Computed values

When Rb2SeI2Br4 [I4/m] is calculated with r2SCAN+rVV10, the energy above the convex hull is 21 meV/atom, the E_coh is 2.42 eV/atom, the density is 4.35 g cm⁻³ and the E_form (SOC) is -0.953 eV/atom.
When ErCu2Ge2 [I4/mmm] is calculated with r²SCAN, the reflectance (λ = 450 nm) is 48 %, the reflectance (λ = 550 nm) is 48 %, the reflectance (λ = 633 nm) is 52 % and the reflectance (λ = 650 nm) is 53 %.
When a sheet of Hf2ZrSnS8 [C2/m] (1 layer) is calculated with r2SCAN+D3(BJ)-ATM+SOC, the cleaving energy is 0.25 J m⁻².
When Ca2MgZn4Ge3 [P-4m2] is calculated with r²SCAN, the orbital-resolved DOS at EF for Ca 3d (eV⁻¹ per Ca atom) is 0.23, the orbital-resolved DOS at EF for Zn 3d (eV⁻¹ per Zn atom) is 0.009, the orbital-resolved DOS at EF for Ge 4s (eV⁻¹ per Ge atom) is 0.014 and the orbital-resolved DOS at EF for Ge 4p (eV⁻¹ per Ge atom) is 0.27.